the study of adsorption in HSE06+D4 (starting from r²SCAN+rVV10's structures) predicts that the (010) surface of BaAg2SiTe4 (space group I222) has a HSE06+D4 adsorption energy of oxygen of 0.68 eV, a HSE06+D4 adsorption energy of sulfur of 0.08 eV and an E_ads(O) − E_ads(S) (HSE06+D4) of 0.597 eV.